Crystal	Space group	Theory	Remark	Result
Cs2SiAs2	No. 72	r²SCAN+SOC	-	ratio of electrical conductivity to relaxation time at 900 K without doping 0.0017 ×10¹⁸ per Ω m s
SrCaMgAs2	No. 36	r²SCAN+SOC	-	ratio of electrical conductivity to relaxation time at 600 K without doping 1.7e-05 ×10¹⁸ per Ω m s; ratio of electrical conductivity to relaxation time at 900 K without doping 0.0019 ×10¹⁸ per Ω m s
PdAu2F6	P-1	r²SCAN+SOC	The undoped crystal's own electrons and holes change the coefficient by 10 μV/K or more up to 10²⁰ per cm³ at 600 K and up to 10²¹ at 900 K, and the second set's often at heavier doping and lower temperature too. Those values, of which some even have their sign reversed, hang on the gap, and on giving electrons and holes the same relaxation time. r2SCAN usually makes a gap too narrow. HSE06 gives these bands a gap of 1.90 eV; The holes are so heavy that they may hop rather than move in bands, which the calculation assumes	undoped electrical conductivity over relaxation time along the third principal axis at room temperature 9e-05 ×10¹⁸ per Ω m s; undoped electrical conductivity over relaxation time along the third principal axis at 600 K 0.026 ×10¹⁸ per Ω m s; undoped electrical conductivity over relaxation time along the third principal axis at 900 K 0.17 ×10¹⁸ per Ω m s
YbAgBi	No. 186	r²SCAN+SOC	The undoped crystal's own electrons and holes change the coefficient by 10 μV/K or more up to 10²¹ per cm³ at 300 K, up to 10²¹ at 600 K and up to 10²¹ at 900 K, and the second set's often at heavier doping and lower temperature too. Those values, of which some even have their sign reversed, hang on the overlap, and on giving electrons and holes the same relaxation time. r2SCAN can close a real gap	ratio of electrical conductivity to relaxation time at room temperature without doping 50 ×10¹⁸ per Ω m s; ratio of electrical conductivity to relaxation time at 600 K without doping 86 ×10¹⁸ per Ω m s; ratio of electrical conductivity to relaxation time at 900 K without doping 120 ×10¹⁸ per Ω m s
Sb4Te3	No. 166	HSE06+SOC	-	a-axis electrical conductivity per relaxation time σ/τ of the undoped material at room temperature 11 ×10¹⁸ per Ω m s; a-axis electrical conductivity per relaxation time σ/τ of the undoped material at 600 K 11 ×10¹⁸ per Ω m s; a-axis electrical conductivity per relaxation time σ/τ of the undoped material at 900 K 13 ×10¹⁸ per Ω m s
CaAl2Ge2	P-3m1	r²SCAN+SOC	The undoped crystal's own electrons and holes change the coefficient by 10 μV/K or more up to 10²⁰ per cm³ at 300 K, up to 10²⁰ at 600 K and up to 10²⁰ at 900 K, and the second set's often at heavier doping and lower temperature too. Those values, of which some even have their sign reversed, hang on the overlap, and on giving electrons and holes the same relaxation time. r2SCAN can close a real gap. HSE06 gives these bands no gap	a-axis electrical conductivity per relaxation time σ/τ of the undoped material at room temperature 21 ×10¹⁸ per Ω m s; a-axis electrical conductivity per relaxation time σ/τ of the undoped material at 600 K 27 ×10¹⁸ per Ω m s; a-axis electrical conductivity per relaxation time σ/τ of the undoped material at 900 K 36 ×10¹⁸ per Ω m s; σ_c/τ (undoped, 300 K) 7.6 ×10¹⁸ per Ω m s; σ_c/τ (undoped, 600 K) 11 ×10¹⁸ per Ω m s; σ_c/τ (undoped, 900 K) 15 ×10¹⁸ per Ω m s
Re4Si7	Cm	HSE06+SOC	-	undoped electrical conductivity over relaxation time along the best-conducting direction at room temperature 0.017 ×10¹⁸ per Ω m s; undoped electrical conductivity over relaxation time along the best-conducting direction at 600 K 0.54 ×10¹⁸ per Ω m s; undoped electrical conductivity over relaxation time along the best-conducting direction at 900 K 2.0 ×10¹⁸ per Ω m s; undoped σ/τ along the second-best conducting axis at room temperature 0.011 ×10¹⁸ per Ω m s; undoped σ/τ along the second-best conducting axis at 600 K 0.42 ×10¹⁸ per Ω m s; undoped σ/τ along the second-best conducting axis at 900 K 1.9 ×10¹⁸ per Ω m s
MgHgZn2Se4	No. 121	r²SCAN+SOC	-	ratio of electrical conductivity to relaxation time at 900 K without doping 0.00098 ×10¹⁸ per Ω m s
LaB2C2	No. 127	r²SCAN+SOC	The undoped crystal's own electrons and holes change the coefficient by 10 μV/K or more up to 10²¹ per cm³ at 300 K, up to 10²¹ at 600 K and up to 10²¹ at 900 K, and the second set's often at heavier doping and lower temperature too. Those values, of which some even have their sign reversed, hang on the overlap, and on giving electrons and holes the same relaxation time. r2SCAN can close a real gap	a-axis electrical conductivity per relaxation time σ/τ of the undoped material at room temperature 540 ×10¹⁸ per Ω m s; a-axis electrical conductivity per relaxation time σ/τ of the undoped material at 600 K 540 ×10¹⁸ per Ω m s; a-axis electrical conductivity per relaxation time σ/τ of the undoped material at 900 K 540 ×10¹⁸ per Ω m s; σ_c/τ (undoped, 300 K) 260 ×10¹⁸ per Ω m s; σ_c/τ (undoped, 600 K) 260 ×10¹⁸ per Ω m s; σ_c/τ (undoped, 900 K) 270 ×10¹⁸ per Ω m s
Hf2ZrN4	No. 63	r²SCAN+SOC	The undoped crystal's own electrons and holes change the coefficient by 10 μV/K or more up to 10¹⁸ per cm³ at 300 K, up to 10¹⁹ at 600 K and up to 10²⁰ at 900 K, and the second set's often at heavier doping and lower temperature too. Those values, of which some even have their sign reversed, hang on the gap, and on giving electrons and holes the same relaxation time. r2SCAN usually makes a gap too narrow. HSE06 gives these bands a gap of 0.72 eV	ratio of electrical conductivity to relaxation time at room temperature without doping 0.019 ×10¹⁸ per Ω m s; ratio of electrical conductivity to relaxation time at 600 K without doping 0.55 ×10¹⁸ per Ω m s; ratio of electrical conductivity to relaxation time at 900 K without doping 2.1 ×10¹⁸ per Ω m s
erbium trihydride (ErH3)	No. 165	HSE06 hybrid DFT	-	ratio of electrical conductivity to relaxation time at room temperature without doping 0.049 ×10¹⁸ per Ω m s; ratio of electrical conductivity to relaxation time at 600 K without doping 0.53 ×10¹⁸ per Ω m s; ratio of electrical conductivity to relaxation time at 900 K without doping 1.5 ×10¹⁸ per Ω m s
LiBaGe2	No. 62	HSE06+SOC	-	a-axis electrical conductivity per relaxation time σ/τ of the undoped material at room temperature 300 ×10¹⁸ per Ω m s; a-axis electrical conductivity per relaxation time σ/τ of the undoped material at 600 K 290 ×10¹⁸ per Ω m s; a-axis electrical conductivity per relaxation time σ/τ of the undoped material at 900 K 290 ×10¹⁸ per Ω m s; intrinsic electrical conductivity in the b direction divided by the relaxation time at room temperature 260 ×10¹⁸ per Ω m s; intrinsic electrical conductivity in the b direction divided by the relaxation time at 600 K 260 ×10¹⁸ per Ω m s; intrinsic electrical conductivity in the b direction divided by the relaxation time at 900 K 260 ×10¹⁸ per Ω m s
CaBi2Te4	R-3m	r²SCAN+SOC	The undoped crystal's own electrons and holes change the coefficient by 10 μV/K or more up to 10¹⁸ per cm³ at 300 K, up to 10¹⁹ at 600 K and up to 10²⁰ at 900 K, and the second set's often at heavier doping and lower temperature too. Those values, of which some even have their sign reversed, hang on the gap, and on giving electrons and holes the same relaxation time. r2SCAN usually makes a gap too narrow. HSE06 gives these bands a gap of 0.16 eV	ratio of electrical conductivity to relaxation time at room temperature without doping 0.21 ×10¹⁸ per Ω m s; ratio of electrical conductivity to relaxation time at 600 K without doping 1.0 ×10¹⁸ per Ω m s; ratio of electrical conductivity to relaxation time at 900 K without doping 2.1 ×10¹⁸ per Ω m s
BaAg2GeSe4	No. 23	HSE06+SOC	-	a-axis electrical conductivity per relaxation time σ/τ of the undoped material at 600 K 0.00038 ×10¹⁸ per Ω m s; a-axis electrical conductivity per relaxation time σ/τ of the undoped material at 900 K 0.015 ×10¹⁸ per Ω m s; intrinsic electrical conductivity in the b direction divided by the relaxation time at 600 K 0.00034 ×10¹⁸ per Ω m s; intrinsic electrical conductivity in the b direction divided by the relaxation time at 900 K 0.013 ×10¹⁸ per Ω m s; σ_c/τ (undoped, 600 K) 0.00027 ×10¹⁸ per Ω m s; σ_c/τ (undoped, 900 K) 0.010 ×10¹⁸ per Ω m s
TbCuPb	No. 186	HSE06 hybrid DFT	-	ratio of electrical conductivity to relaxation time at room temperature without doping 96 ×10¹⁸ per Ω m s; ratio of electrical conductivity to relaxation time at 600 K without doping 96 ×10¹⁸ per Ω m s; ratio of electrical conductivity to relaxation time at 900 K without doping 97 ×10¹⁸ per Ω m s
CaSn4Se5	No. 71	HSE06+SOC	-	σ_c/τ (undoped, 300 K) 0.0076 ×10¹⁸ per Ω m s; σ_c/τ (undoped, 600 K) 0.18 ×10¹⁸ per Ω m s; σ_c/τ (undoped, 900 K) 0.63 ×10¹⁸ per Ω m s
KNbS2	P63/mmc	r²SCAN+SOC	The undoped crystal's own electrons and holes change the coefficient by 10 μV/K or more up to 10¹⁸ per cm³ at 900 K, and the second set's often at heavier doping and lower temperature too. Those values hang on the gap, and on giving electrons and holes the same relaxation time. r2SCAN usually makes a gap too narrow. HSE06 gives these bands a gap of 1.29 eV	a-axis electrical conductivity per relaxation time σ/τ of the undoped material at 600 K 0.00069 ×10¹⁸ per Ω m s; a-axis electrical conductivity per relaxation time σ/τ of the undoped material at 900 K 0.030 ×10¹⁸ per Ω m s; σ_c/τ (undoped, 600 K) 0.00090 ×10¹⁸ per Ω m s
ScGeSe3	No. 36	r²SCAN+SOC	The undoped crystal's own electrons and holes change the coefficient by 10 μV/K or more up to 10²¹ per cm³ at 300 K, up to 10²¹ at 600 K and up to 10²¹ at 900 K, and the second set's often at heavier doping and lower temperature too. Those values, of which some even have their sign reversed, hang on the overlap, and on giving electrons and holes the same relaxation time. r2SCAN can close a real gap. HSE06 gives these bands no gap	σ_c/τ (undoped, 300 K) 210 ×10¹⁸ per Ω m s; σ_c/τ (undoped, 600 K) 200 ×10¹⁸ per Ω m s; σ_c/τ (undoped, 900 K) 200 ×10¹⁸ per Ω m s
AgCuCdSiS4	No. 82	r²SCAN+SOC	The undoped crystal's own electrons and holes change the coefficient by 10 μV/K or more up to 10¹⁸ per cm³ at 900 K, and the second set's often at heavier doping and lower temperature too. Those values hang on the gap, and on giving electrons and holes the same relaxation time. r2SCAN usually makes a gap too narrow. HSE06 gives these bands a gap of 2.10 eV	a-axis electrical conductivity per relaxation time σ/τ of the undoped material at 900 K 0.0049 ×10¹⁸ per Ω m s; σ_c/τ (undoped, 900 K) 0.0036 ×10¹⁸ per Ω m s
Bi2GeSe4	No. 166	r²SCAN+SOC	The undoped crystal's own electrons and holes change the coefficient by 10 μV/K or more up to 10¹⁹ per cm³ at 600 K and up to 10²⁰ at 900 K, and the second set's often at heavier doping and lower temperature too. Those values hang on the gap, and on giving electrons and holes the same relaxation time. r2SCAN usually makes a gap too narrow. HSE06 gives these bands a gap of 0.33 eV	ratio of electrical conductivity to relaxation time at room temperature without doping 0.012 ×10¹⁸ per Ω m s; ratio of electrical conductivity to relaxation time at 600 K without doping 0.35 ×10¹⁸ per Ω m s; ratio of electrical conductivity to relaxation time at 900 K without doping 1.5 ×10¹⁸ per Ω m s
CaBi2Se4	No. 166	r²SCAN+SOC	The undoped crystal's own electrons and holes change the coefficient by 10 μV/K or more up to 10¹⁸ per cm³ at 600 K and up to 10¹⁹ at 900 K, and the second set's often at heavier doping and lower temperature too. Those values, of which some even have their sign reversed, hang on the gap, and on giving electrons and holes the same relaxation time. r2SCAN usually makes a gap too narrow. HSE06 gives these bands a gap of 0.58 eV	ratio of electrical conductivity to relaxation time at room temperature without doping 0.00034 ×10¹⁸ per Ω m s; ratio of electrical conductivity to relaxation time at 600 K without doping 0.047 ×10¹⁸ per Ω m s; ratio of electrical conductivity to relaxation time at 900 K without doping 0.30 ×10¹⁸ per Ω m s
Ba2Ag2AsP	P-6m2	HSE06+SOC	-	a-axis electrical conductivity per relaxation time σ/τ of the undoped material at 600 K 0.0067 ×10¹⁸ per Ω m s; a-axis electrical conductivity per relaxation time σ/τ of the undoped material at 900 K 0.15 ×10¹⁸ per Ω m s; σ_c/τ (undoped, 600 K) 0.0014 ×10¹⁸ per Ω m s; σ_c/τ (undoped, 900 K) 0.028 ×10¹⁸ per Ω m s
BaSr3Si2	Pmc21	HSE06+SOC	-	ratio of electrical conductivity to relaxation time at room temperature without doping 2.9e-05 ×10¹⁸ per Ω m s; ratio of electrical conductivity to relaxation time at 600 K without doping 0.017 ×10¹⁸ per Ω m s; ratio of electrical conductivity to relaxation time at 900 K without doping 0.19 ×10¹⁸ per Ω m s
AgCdInS3	No. 8	r²SCAN+SOC	The undoped crystal's own electrons and holes change the coefficient by 10 μV/K or more up to 10¹⁸ per cm³ at 600 K and up to 10¹⁹ at 900 K, and the second set's often at heavier doping and lower temperature too. Those values, of which some even have their sign reversed, hang on the gap, and on giving electrons and holes the same relaxation time. r2SCAN usually makes a gap too narrow. HSE06 gives these bands a gap of 1.25 eV	ratio of electrical conductivity to relaxation time at 600 K without doping 0.018 ×10¹⁸ per Ω m s; ratio of electrical conductivity to relaxation time at 900 K without doping 0.21 ×10¹⁸ per Ω m s